Simulation summary

| compound | symmetry | method | relative energy E_rel (reference: P21/m structure) [meV per atom] |
|---|---|---|---|
| CsRbAgBi | Ama2 | optB88-vdW | 7.06 |